Computed values

R3̄m LiCoO₂ (101̄4)/P4̄m2 AlInP₂ (100) [zincblende (110)], fit 3 by r2SCAN+rVV10 with HSE06 band edges -> valence-band offset (LiCoO₂ minus AlInP₂) -1.15 eV, conduction-band offset (LiCoO₂ minus AlInP₂) 0.917 eV
P4mm BaTiO3(100) on Fd-3m Ge(100) by HSE06 (remark: this method missed its lab check) -> valence-band offset (BaTiO₃ minus Ge) -3.03 eV, conduction-band offset (BaTiO₃ minus Ge) -0.47 eV [measured: the interface of Ge with BaTiO3: conduction band offset 0.1 eV (in size, approximate; epitaxial a-axis film on Ge with half-monolayer Sr template)]
I4̄2d CuGaS₂ (101)/P4̄m2 AlInP₂ (100) [zincblende (110)] by r2SCAN+rVV10 with HSE06 band edges -> valence-band offset (CuGaS₂ minus AlInP₂) 0.01 eV, conduction-band offset (CuGaS₂ minus AlInP₂) 0.01 eV
Pm-3m CsPbBr3(100) on R-3m Ba2NF(10-14) by r2SCAN+rVV10 with HSE06 band edges -> valence-band offset (CsPbBr₃ minus Ba₂NF) -0.75 eV